r²SCAN+U gives Co6OF11 [Amm2] a convex hull distance ΔE_hull of 27 meV/atom and a density of 4.66 g cm⁻³. DFT (r2SCAN) gives LaIrSi3 [I4mm] a maximum ρλ over the transport axes of 20.0 ×10⁻¹⁶ Ω m². r²SCAN+rVV10 with HSE06 band edges gives the V_Se defect in zinc tin selenide Zn₂SnSe₄ [I4̄] a zero-phonon transition energy for electron capture by the q = +1 defect of 1.42 eV, a reorganisation energy λ for electron capture by a centre of charge +1 of 0.55 eV, a ⟨ħω⟩ (e⁻ capture, initial q = +1) of 18 meV, a lower-bound Huang-Rhys factor for capture of an electron by the defect with charge +1 of 30.3, a classical ΔEb for nonradiative electron capture at charge +1 of 0.35 eV and an emission peak energy for radiative electron capture in charge state +1 of 0.87 eV. DFT (r2SCAN) predicts that the Re_Ag defect in 3C-silver (sublattice concentration 1/27) has a spin polarization around the Fermi energy of -25.14 %.